Simulation summary

Ba-Ir-Cu-Ga compound BaIrCuGa (R3m) by r²SCAN => resistivity times mean free path along worst axis 45.0 ×10⁻¹⁶ Ω m²
La-Rh-Zn compound La3Rh4Zn7 (C2/m) by r²SCAN => resistivity times mean free path along worst axis 41.0 ×10⁻¹⁶ Ω m²